TlLaMgTeO6 in P4/nmm, antimony dopant on a tellurium site (SbTe) / r²SCAN+rVV10, against HSE06's band edges / dopant acceptor level above the valence-band top 0.53 eV / defect's deepest level, from the nearer band edge 0.53 eV